Crystal; Symmetry; Method; Heat of formation [eV per atom]
Ba2N2F; C2/c; GGA-PBEsol; -1.58
TiV2Sb; P4_2/mmc; GGA-PBEsol; -0.29